Within r²SCAN, full-Heusler Fe2VSi is found to have a volume of the unit cell (16 atoms) of 178.4 Å³. Within GGA-PBEsol, monoclinic FrAgCu2Te2 (C2/m, monoclinic) is found to have a cell volume of 423.3 Å³, a number of atoms in the cell of 12 and a volume per atom of 35.27 Å³. hexagonal ordered Ta0.5Nb0.5N (P-6m2, hexagonal) was studied in AM05, where its volume of the unit cell equals 42.50 Å³ and its number of atoms in the cell equals 4. Within r2SCAN+rVV10, trigonal ScGe2As3S (P3m1, trigonal) is found to have a unit cell volume (Z = 1) of 162.5 Å³. rhombohedral Sc4PtInAlGa (R3m, rhombohedral) was studied in GGA-PBEsol, where its unit cell volume (hexagonal axes) equals 458.4 Å³ and its number of atoms in the cell equals 24. rhombohedral Ca3Cu7Mg2 (R-3m, rhombohedral) was studied in N12, where its unit cell volume (hexagonal axes) equals 635.6 Å³, its number of formula units Z equals 3 and its volume per atom equals 17.65 Å³. Within r²SCAN, orthorhombic MgHgZnS3 (Pmm2, orthorhombic) is found to have a cell volume of 271.4 Å³ and a number of atoms in the cell of 12. Within r²SCAN, Si7Ge5P16 (P1) is found to have a unit cell volume of 591.8 Å³ and a number of formula units Z of 1. rhombohedral Pt2Pb5 (R-3m, rhombohedral) was studied in GGA-PBEsol, where its cell volume V (hexagonal axes) equals 553.5 Å³ and its number of formula units Z equals 3. Within r²SCAN, monoclinic BaRh2Ge2As4 (Pc, monoclinic) is found to have a unit-cell volume (Z = 8) of 1572 Å³. tetragonal CaAg2Ge (P4/nmm, tetragonal) was studied in r²SCAN, where its unit cell volume equals 181.0 Å³, its number of atoms in the cell equals 8 and its volume per atom equals 22.63 Å³. Within r²SCAN, rhombohedral LiBe4N3 (R-3m, rhombohedral) is found to have a conventional cell volume (hexagonal axes) of 168.2 Å³, a number of formula units Z of 3 and a volume per atom of 7.010 Å³. Within GGA-PBEsol, CoNi2Cu2 (R-3m) is found to have a unit-cell volume (hexagonal axes) of 161.0 Å³ and a number of atoms in the cell of 15. Within GGA-PBEsol, Ag5Pd (R32) is found to have a volume of the unit cell (hexagonal axes) of 292.6 Å³ and a number of atoms in the cell of 18. Bi3ScO6 (R-3) was studied in r²SCAN, where its unit cell volume (hexagonal axes, Z = 6) equals 962.4 Å³ and its volume per atom equals 16.04 Å³. rhombohedral Pb2SnI6 (R-3m, rhombohedral) was studied in rVV10, where its unit cell volume (hexagonal axes) equals 1142 Å³, its number of formula units Z equals 3 and its volume per atom equals 42.28 Å³. Within r²SCAN, MgCd2Te3 (I-4m2) is found to have a cell volume V of 416.8 Å³ and a number of formula units Z of 2. Within RPBE, covellite CuS (P63/mmc) is found to have a cell volume of 215.2 Å³ and a number of formula units Z of 6. trigonal Tl4V2O7 (P-3m1, trigonal) was studied in r2SCAN+rVV10, where its volume of the conventional unit cell (13 atoms) equals 230.0 Å³. CsTlPdCl4 (Pmmm) was studied in r2SCAN+rVV10, where its unit-cell volume (Z = 1) equals 229.5 Å³ and its volume per atom equals 32.78 Å³. monoclinic CdTe2O5 (C2/c, monoclinic) was studied in MS1, where its unit cell volume (Z = 4) equals 526.1 Å³. trigonal Ba2SrFeSn2O9 (P3m1, trigonal) was studied in HSE, where its volume of the conventional unit cell equals 198.1 Å³, its number of atoms in the cell equals 15 and its volume per atom equals 13.20 Å³. Within r²SCAN, monoclinic Fe4AlGe (C2/m, monoclinic) is found to have a cell volume V of 148.9 Å³ and a number of atoms in the cell of 12. Within r²SCAN, tetragonal TlCuF3 (I4/mcm, tetragonal) is found to have a volume of the unit cell of 287.8 Å³ and a number of atoms in the cell of 20. triclinic SnPb2Si3C4Ge2 (P1, triclinic) was studied in r²SCAN, where its unit cell volume (12 atoms) equals 207.9 Å³ and its volume per atom equals 17.32 Å³. Hf2AlO (P63/mmc) was studied in GGA-PBEsol, where its unit cell volume (8 atoms) equals 121.3 Å³ and its volume per atom equals 15.17 Å³. RbPaS3 (Cmcm) was studied in r²SCAN, where its cell volume equals 576.0 Å³ and its number of atoms in the cell equals 20. cubic VCu3 (Fm-3m, cubic) was studied in HSE, where its conventional cell volume equals 194.1 Å³ and its number of formula units Z equals 4. antiperovskite Ti3InC (Pm-3m) was studied in rev-vdW-DF2, where its volume of the unit cell equals 75.88 Å³, its number of atoms in the cell equals 5 and its volume per atom equals 15.18 Å³. hexagonal TmIrSn (P-62m, hexagonal) was studied in r²SCAN, where its cell volume (Z = 3) equals 184.0 Å³. Within GGA-PBEsol, Ba2UCrO6 (Fm-3m) is found to have a unit-cell volume (40 atoms) of 559.4 Å³. GeSn7 (P-43m) was studied in r²SCAN, where its unit cell volume equals 269.4 Å³, its number of formula units Z equals 1 and its volume per atom equals 33.67 Å³.